Simulation summary

With r2SCAN meta-GGA, we obtain for the La2Sn2O7(10-1) surface (P-1) an E_surf of 0.92 J/m^2.
Calculations on Ag2CdSnTe2Se2 (Fmm2) with r²SCAN+rVV10 yield a F_vib(50 K) of 18 meV/atom, a F_vib(100 K) of 9 meV/atom, a F_vib(200 K) of -23 meV/atom, a F_vib(298 K) of -66 meV/atom, a F_vib(600 K) of -243 meV/atom and a F_vib(1000 K) of -538 meV/atom.
With r2SCAN meta-GGA, we obtain for SrPdF5 (C2/c) an energy above the hull (EAH) of 27 meV/atom, an E_coh per atom of 4.13 eV per atom and a ρ_calc of 4.05 g/cm³.
Calculations on W2Be17 (R-3m) with r2SCAN meta-GGA yield a ΔH_f of -0.10 eV per atom.
Calculations on PtGeS (Pca2_1) with r2SCAN meta-GGA yield an energy above the hull (EAH) of 0.0 meV/atom, an E_coh per atom of 4.85 eV per atom, a ρ_calc of 9.70 g/cm³ and a DFT+SOC formation energy of -0.665 eV per atom.
With PET-OMat-S (machine-learned potential), we obtain for FeAl (Cmcm) (remark: without LO-TO splitting) a highest Γ-point phonon frequency of 407 cm⁻¹.
With r²SCAN+U, we obtain for ZnFeP2O7 (P-1) a single-axis rms displacement u_rms (Zn, 0 K) of 0.044 Å, a single-axis rms displacement u_rms (Fe, 0 K) of 0.044 Å, a single-axis rms displacement u_rms (P, 0 K) of 0.039 Å and a single-axis rms displacement u_rms (O, 0 K) of 0.058 Å.
Calculations on GdPt2 (Fd-3m) with r2SCAN meta-GGA yield a modulus of elasticity in shear of 77.9 GPa, a tensile modulus of 203 GPa, a ν of 0.31, a ρ_calc of 16.1 g/cm³, a B of 175 GPa and a universal anisotropic index of 0.25.
Calculations on fcc Al(111) grown on rock-salt PbPo(100) with r²SCAN+rVV10 yield a shortest film–substrate distance of 2.97 Å and an interface dipole Δ of 0.0315 eV.
Calculations on Ba5Fe4S11 (Pmn2_1) with r²SCAN+rVV10 yield a Ba 5p electron count per atom (filled states) of 6.0, a Ba 5p-band center vs. VBM (occupied states) of -12.31 eV, a Fe 3d electron count per atom (filled states) of 6.2, a Fe 3d-band center vs. VBM (occupied states) of -3.77 eV, a S 3p electron count per atom (filled states) of 5.1 and a S 3p-band center vs. VBM (occupied states) of -2.20 eV.
Calculations on Y4Rh3Ag (P4/mmm) with r2SCAN meta-GGA yield a partial DOS of Y 4d states at E_F per eV and Y atom of 0.49, a partial DOS of Rh 4d states at E_F per eV and Rh atom of 0.41 and a partial DOS of Ag 4d states at E_F per eV and Ag atom of 0.055.
Calculations on a native O interstitial in Li2Pt(IO3)6 (P3) with r²SCAN with HSE06 band edges yield a ZPL energy for hole capture by the -2 charge state of 1.90 eV, a Franck-Condon shift d_FC for capture of a hole by a center of charge -2 of 0.48 eV, a mean phonon energy ħω for hole capture at q = -2 of 42 meV, a lower bound on the Huang–Rhys factor S for hole capture in charge state -2 of 11.3, a classical nonradiative hole-trapping barrier (defect charge -2 before capture) of 1.07 eV and an emission maximum assuming radiative hole capture by a center of charge -2 of 1.43 eV.
Calculations on C11H8Br2 (P-1) with HSE06 hybrid DFT yield a computed smallest direct gap of 3.28 eV and a computed fundamental gap including spin–orbit effects of 3.16 eV.
Calculations on KHf2S4 (P2/m) with r²SCAN+rVV10 yield a small-sphere absorption in water over the 400–700 nm range of 3.1 μm²/μm³ and a small-sphere absorption in water over the 700–1350 nm range of 17 μm²/μm³.
With vdW-DF3-opt2, we obtain for TiMo3Te8 (Pmm2) a N(E) within ~0.4 eV of E_F of 0.469 states/eV per atom.
With r²SCAN shifted to the HSE06 gap, we obtain for SrGaCmO4 (I4mm) a direct absorption onset at α = 1 μm⁻¹ of 5.24 eV, a computed onset–gap separation (E_onset − E_gap) of 0.29 eV, a direct absorption onset at α = 10 μm⁻¹ of 5.63 eV, a 589 nm absorption coefficient due to k-conserving transitions of 0.00 per μm and a theoretical maximum power conversion efficiency of a 0.5 μm thick solar cell from direct absorption of 0.0 %.